Computed values

CdSbP (C2) by r²SCAN+rVV10 => cell volume (Z = 4) 315.1 Å³, volume per atom 26.26 Å³
ZnTe (#186) by r2SCAN => cell volume (Z = 4) 228.3 Å³
Ba3InN (#221) by r2SCAN => cell volume (5 atoms) 175.4 Å³
CuGaOSe (R3m) by WC => cell volume (hexagonal axes, 12 atoms) 196.4 Å³
zinc-blende GaAs (F-43m) by LAK => cell volume (8 atoms) 191.1 Å³
Sr2AgAuO4 (C2/m) by HSE06 => cell volume (Z = 2) 250.6 Å³
cadmoselite (CdSe) by AM05 => cell volume (Z = 2) 116.2 Å³, volume per atom 29.06 Å³
NiCoAl2 (#123) by PBEsol => cell volume 46.11 Å³, number of formula units Z 1
BiOBr (#62) by PET-OMat-S (machine-learned potential) => cell volume (Z = 4) 278.1 Å³
Ba3Ga2N4 (#52) by r2SCAN => cell volume (Z = 4) 655.6 Å³, volume per atom 18.21 Å³
In2AlGaO6 (#146) by PBEsol+D3(BJ) => cell volume (hexagonal axes) 323.1 Å³, number of atoms in the cell 30
H4MgCdO4 (#12) by SevenNet-l3i5+D3(BJ) (machine-learned potential) => cell volume 180.7 Å³, number of formula units Z 2